{"formula": "Sc₆AsP₂Te₃", "sg": "C2/m", "xc": "DFT (r2SCAN)", "G-modulus [GPa]": 55.0, "modulus of elasticity [GPa]": 135, "Poisson's coefficient ν": 0.22, "density [g/cm³]": 4.91, "B [GPa]": 81.6, "universal elastic anisotropy (A_U)": 0.37}
{"formula": "PtSeO₃", "sg": "P2₁/m", "case": "p-type carriers", "xc": "HSE06+SOC", "(PF/τ)_max (300 K) [×10¹⁰ W/(m K² s)]": 14, "(PF/τ)_max (600 K) [×10¹⁰ W/(m K² s)]": 28, "(PF/τ)_max (900 K) [×10¹⁰ W/(m K² s)]": 31}
{"formula": "Zn₂Ti₃O₈", "sg": "P4₃32", "case": "Zn self-interstitial", "xc": "hybrid DFT (HSE06)", "remark": "further charges may be stable", "(2+/+) charge transition level above the VBM [eV]": 3.78, "(2+/+) charge transition level below the CBM [eV]": 0.64}
{"formula": "Ba3Sr3In2Ga", "sg": "P-62m", "xc": "DFT (r2SCAN)", "total magnetic moment per atom [μB per atom]": 0.2}
{"formula": "CrAu₆Ga", "sg": "Fmmm", "xc": "DFT (r2SCAN)", "Cr 3d partial density of states at the Fermi level per eV per Cr atom": 0.67, "Au 5d partial density of states at the Fermi level per eV per Au atom": 0.091, "Ga 4s partial density of states at the Fermi level per eV per Ga atom": 0.15, "Ga 4p partial density of states at the Fermi level per eV per Ga atom": 0.40}
{"formula": "2H-WTe₂", "case": "+0.75% uniaxial strain along [11-20]", "xc": "hybrid DFT (HSE06)", "remark": "doubtful", "threshold energy for strong absorption (10 per micrometer) [eV]": 1.707}
{"formula": "Y₆NpO₁₂", "sg": "R-3", "xc": "r2SCAN+U", "E above hull [meV per atom]": 0.0, "density [g/cm³]": 6.00}
{"formula": "Zr₅TaGe₄", "sg": "P4/m", "xc": "DFT (r2SCAN)", "occupation n_4p per Ge atom": 3.0, "normalized first moment of the occupied Ge 4p projected density of states about E_F [eV]": -3.09}